{"formula": "Y2AgZn16", "sg": "R3m, rhombohedral", "xc": "r²SCAN", "total magnetic moment per formula unit [μB]": 0.00}
{"formula": "La2YRhO6", "sg": "C2/c", "xc": "r²SCAN", "total magnetic moment per formula unit [μB]": 0.00}
{"formula": "CuCoAl", "sg": "P-62m, hexagonal", "xc": "r²SCAN", "remark": "another spin order may be lower", "total magnetic moment per formula unit [μB]": 0.97}
{"formula": "rhombohedral barium metatitanate", "xc": "r²SCAN", "total magnetic moment per formula unit [μB]": 0.00}
{"formula": "Fe6AlGaSi4", "sg": "P6/mmm, hexagonal", "xc": "LDA", "remark": "another spin order may be lower", "total magnetic moment per formula unit [μB]": 7.80}
{"formula": "Ba2AgO3", "sg": "Cmcm, orthorhombic", "xc": "r²SCAN", "total magnetic moment per formula unit [μB]": 0.00}
{"formula": "trinickel diborate kotoite", "xc": "revPBE", "remark": "in its own antiferromagnetic order", "total magnetic moment per formula unit [μB]": 0.00}
{"formula": "β1-Mg3Nd", "xc": "SOGGA", "remark": "other calculations of this phase find no net moment", "total magnetic moment per formula unit [μB]": 3.62}
{"formula": "HfCuAu", "sg": "P4/nmm, tetragonal", "xc": "r²SCAN", "remark": "the magnetic order is undecided", "total magnetic moment per formula unit [μB]": 0.20}
{"formula": "diberyllium boride", "sg": "I4/mcm, tetragonal", "xc": "r²SCAN", "total magnetic moment per formula unit [μB]": 0.00}
{"formula": "Bi16TiSi11O47(O2)", "sg": "P1", "xc": "HSE06", "total magnetic moment per formula unit [μB]": 0.00}
{"formula": "CeFeF6", "sg": "Fm-3m", "xc": "r2SCAN+U", "total magnetic moment per formula unit [μB]": 6.0}
{"formula": "LiCa2NiN2", "sg": "P42/mnm, tetragonal", "xc": "r²SCAN", "total magnetic moment per formula unit [μB]": 1.00}
{"formula": "W35C37", "sg": "Cm", "xc": "LDA", "total magnetic moment per formula unit [μB]": 0.00}
{"formula": "Ni6V2O9", "sg": "R-3, rhombohedral", "xc": "r2SCAN+U", "total magnetic moment per formula unit [μB]": 0.00}
{"formula": "FePd2Ag", "sg": "P4/mmm, tetragonal", "xc": "r²SCAN", "total magnetic moment per formula unit [μB]": 0.00}